FeSeS in P21/c, 57Fe Mössbauer spectrum; r²SCAN; Fe Mössbauer shift δ (w.r.t. alpha-Fe) 0.32 mm/s; Mössbauer quadrupole splitting of iron -0.49 mm/s; Vzz at the Fe nucleus -2.64 ×10²¹ V/m²; (Vxx − Vyy)/Vzz at the Fe site 0.84